Simulation summary

Task: estimate the DFT (r2SCAN) result for monoclinic Ba₂Sn(OH)₈ [P2₁/c].
Answer: splitting of the top two valence bands 0.00 eV

Task: estimate the r2SCAN+rVV10 result for Ba10N5AtBr4 [R-3m].
Answer: electric field gradient V_zz at At 39.0 ×10²¹ V/m² and electric field gradient asymmetry η at the astatine nucleus 0.00

Task: estimate the r2SCAN+rVV10 result for Ni2TiTe3 [P21/m].
Answer: atomic volume 22.6 A^3/atom

Task: estimate the DFT (r2SCAN) result for a-GaScO₃ on 4H-SiC (remark: a learned potential made the glass).
Answer: volumetric mass density of the gate dielectric 4.234 g/cm³ and gate dielectric optical permittivity ε_opt 3.668

Q: What does DFT (r2SCAN) give for orthorhombic Y₃AsS₂ [Immm]?
A: The ε_2^inter(3 eV) is 3.1 and the ε_2^inter(5 eV) is 6.5.

Task: estimate the r2SCAN-L result for cubic MgScPtCu [F4̄3m].
Answer: E_form -0.68 eV per atom

Task: estimate the DFT (r2SCAN) result for Ca4YIn5 [P4/mmm].
Answer: bare intraband plasma frequency ħω_p 5.02 eV, smallest eigenvalue of the unscreened plasma frequency tensor 4.46 eV, energy of the lowest plasmon mode 11.57 eV, Q_LSP (−ε′/ε″) at 633 nm 0.31, opaque-surface solar absorptance α_sol 36 % and VLT (10 nm film) 26 %

Task: estimate the r2SCAN+U result for monoclinic Pu₂TiF₈ [C2/m].
Answer: highest spin moment in any atom-centred sphere 4.49 μ_B

Task: estimate the r2SCAN+D4 result for orthorhombic SiSe [Cmc2₁].
Answer: K_0 28 GPa

Q: What does DFT (r2SCAN) give for monoclinic AgVOF₄ [P2₁/c]?
A: The C11 is 46.7 GPa, the C12 is 24.8 GPa, the C13 is 15.5 GPa, the C22 is 45.8 GPa, the C23 is 19.3 GPa and the C33 is 43.7 GPa.

Task: estimate the DFT (r2SCAN) result for cubic Ba₂ScIrO₆ [Fm3̄m].
Answer: C11 300 GPa, C12 96.7 GPa and C44 87.6 GPa

Q: What does r2SCAN+rVV10 shifted to the HSE06 gap give for orthorhombic ordered Rb₀.₅K₁.₅S [Pmc2₁]?
A: The static refractive index n(0) is 1.83, the optical dielectric constant is 3.37, the index of refraction n for 589 nm light is 1.90, the double refraction at long wavelengths is 0.017, the Δn at 589 nm is 0.021 and the Abbe number is 16.

Task: estimate the DFT (r2SCAN) result for orthorhombic Ca₂Ni₃Cu₄ [Fmmm] (remark: elastically unstable).
Answer: C44 47.6 GPa, C55 -84.0 GPa and C66 49.5 GPa

Q: What does DFT (r2SCAN) give for La21Mn8Si7C12 [Fm-3m]?
A: The manganese site moment is 1.75 μ_B and the carbon site moment is -0.12 μ_B.

Q: What does r2SCAN+rVV10 give for monoclinic USb₂O₆ [C2/m] (evaluated at temperature T = 600 K)?
A: The wavenumber below which vibrational modes carry 50% of the heat current is 56 cm⁻¹ and the wavenumber below which vibrational modes carry 90% of the heat current is 350 cm⁻¹.

Task: estimate the PET-OMat-S (machine-learned potential) result for tetragonal Ni₃Cd₄ [I4/mmm].
Answer: K_0 91 GPa

Task: estimate the EAM (force field) result for orthorhombic CoCuPtAl₂ [Pmn2₁] (superlattice with 2/2 periodicity) (remark: doubtful: it relaxed to a cell whose proportions differ from the given one's by over 8%).
Answer: Voigt–Reuss–Hill shear modulus 42.00 GPa, VRH Young's modulus 112.4 GPa, ν (Hill average) 0.338, aggregate compressional wave velocity V_P 4.382 km s⁻¹, v_t (polycrystal) 2.171 km s⁻¹ and elastic-constant Debye temperature T_D 302.1 K

Q: What does r2SCAN with HSE06 band edges give for Li on Ca's site in CaMgSe2 [R-3m] (remark: further charges may be stable)?
A: The N_unpaired (q = 0) is 1 and the N_unpaired (q = -1) is 0.00.

Task: estimate the r2SCAN+rVV10 result for trigonal HfS₂(0001) grown on orthorhombic RuSb₂(010), lattice match 2.
Answer: ideal work of separation 0.308 J m-2, shortest interfacial contact distance 3.40 Å and interface dipole barrier 0.368 eV

Task: estimate the DFT (PBEsol) result for tetragonal SrCu₂SiS₄ [I4̄2m] (+3.6% biaxial strain parallel to (001)).
Answer: atomic volume 19.3 A^3/atom

Task: estimate the DFT (PBEsol) result for tetragonal GaNbO₄ [I4̄].
Answer: length of lattice vector a 5.960 Å, c lattice constant 8.433 Å, ρ 2.513 g/cm³, mean NN distance 1.822 Å, d_min(O–first shell) 1.820 Å and longest O bond length in the first coordination shell 1.832 Å

Q: What does DFT (r2SCAN) give for orthorhombic Y₄PtSe₃ [Cmmm]?
A: The optical absorption per unit volume of a small spherical particle in water between 400 and 700 nm is 18 μm²/μm³ and the optical absorption per unit volume of a small spherical particle in water between 700 and 1350 nm is 16 μm²/μm³.

Q: What does r2SCAN+rVV10 give for monoclinic FrAs₂ [C2/m]?
A: The number of 4s electrons per arsenic atom in filled states is 1.7, the DOS-weighted average of E − E_VBM over occupied As 4s states is -10.76 eV, the number of 4p electrons per arsenic atom in filled states is 3.6 and the DOS-weighted average of E − E_VBM over occupied As 4p states is -3.06 eV.

Task: estimate the r2SCAN+rVV10 result for tetragonal ZnSnSb₂ [P4̄m2].
Answer: ρ 5.72 g/cm³, E_compound − E_competing phases -37 meV atom⁻¹, cohesive energy of the solid 2.76 eV per atom and DOS(E_F) 0.02 per eV per atom
As measured, ZnSnSb2 (phase not stated) has a density of 5.67 g/cm³ (298 K, X-ray).

Task: estimate the DFT (r2SCAN) result for hexagonal Ac(OH)₃ [P6₃/m].
Answer: electric field gradient V_zz at H 4.61 ×10²¹ V/m², electric field gradient asymmetry η at the hydrogen nucleus 0.01, magnitude of e²qQ/h at the H site 0.319 MHz and maximum hydrogen nuclear quadrupole resonance (NQR) frequency 0.240 MHz

Q: What does DFT (r2SCAN) give for tetragonal Ni₉Al₂Sn [P4/mmm]?
A: The reflectance at 450 nm is 59 %, the reflectance at 550 nm is 67 %, the reflectance at 633 nm is 68 % and the reflectance at 650 nm is 68 %.

Task: estimate the DFT (r2SCAN) result for tetragonal Ti₃RhGa₂ [P4/mmm].
Answer: nearest-neighbour bond length d(Ti–Rh) 2.67 Å and nearest-neighbour bond length d(Ti–Ga) 2.80 Å

Task: estimate the r2SCAN with HSE06 band edges result for Cu at an interstitial site (Cuᵢ) in β-K₂CO₃.
Answer: (+/-) CTL above the VBM 3.74 eV and (+/-) CTL below the CBM 2.05 eV

Q: What does hybrid DFT (HSE06) give for tetragonal Hf₂Ti₂BiSb [I4mm]?
A: The near-Fermi-level density of states (DOS, window half-width ≈ 0.2 eV) is 0.446 states/eV per atom.

Q: What does DFT (r2SCAN) give for tetragonal MgRh₂In₂ [P4/mbm]?
A: The ε_2^inter(0.5 eV) is 22, the ε_2^inter(0.75 eV) is 24, the ε_2^inter(1 eV) is 23, the ε_2^inter(1.25 eV) is 19, the ε_2^inter(1.5 eV) is 18 and the ε_2^inter(2 eV) is 13.

Task: estimate the r2SCAN+rVV10 result for monoclinic SiICl₂ [C2/m].
Answer: E_form -1.03 eV per atom

Q: What does r2SCAN+rVV10 give for orthorhombic LaTeCl [Pnma]?
A: The average Bader volume per La atom is 21.5 Å^3, the average Bader volume per Te atom is 38.8 Å^3 and the average Bader volume per Cl atom is 24.4 Å^3.